Simulation summary

r²SCAN run on BeF₄Sr (I4₁/amd) finished: density = 3.48 g/cm³, energy above competing phases = 28 meV/atom, cohesive energy = 5.42 eV/atom
r2SCAN+rVV10 run on F₆O₆Sr₆W (R3̄) finished: density = 5.08 g/cm³, energy above competing phases = 56 meV/atom, cohesive energy = 5.81 eV/atom
HSE06 run on NaSrHfNbO6 (P42/mmc) finished: density = 6.093 g/cm³, mean distance to the nearest neighbour = 2.150 Å, lattice constant a = 5.686 Å, lattice constant c = 8.059 Å
r²SCAN run on CrAg (P4/nmm) finished: density = 8.70 g/cm³, energy above competing phases = 26 meV/atom, cohesive energy = 3.15 eV/atom, states at Fermi level = 0.21 per eV per atom
r²SCAN run on BaMo₃S₃ (P6₃/m) finished: density = 5.97 g/cm³, energy above competing phases = 71 meV/atom, cohesive energy = 5.05 eV/atom, states at Fermi level = 0.31 per eV per atom
r²SCAN run on Ba₂CuGa₂ (C2/m) finished: density = 5.64 g/cm³
r2SCAN+rVV10 run on KAg2NbSe4 (Ama2) finished: density = 4.74 g/cm³, energy above competing phases = 20 meV/atom, cohesive energy = 3.83 eV/atom
r²SCAN run on Co₃W (Pmmn) finished: density = 12.9 g/cm³